Simulation summary

Crystal & Space group & Method & Result \\
\hline
Na$_{3}$In$_{3}$Se$_{2}$S$_{4}$ & C2/m & PET-OMAD-S (machine-learned potential) & unit cell volume (24 atoms) 527.0 Å³ \\
PdTi$_{2}$Te$_{4}$ & C2/m & GGA-PBEsol & unit cell volume (Z = 2) 322.0 Å³ \\
SiS$_{2}$ & P4$_{2}$/nmc & HSE06+D3 & unit cell volume 120.2 Å³; number of atoms in the cell 6; volume per atom 20.03 Å³ \\
CdIn$_{4}$Sb$_{4}$S & R3m & GGA-PBEsol & unit cell volume (hexagonal axes, 30 atoms) 982.7 Å³; volume per atom 32.76 Å³ \\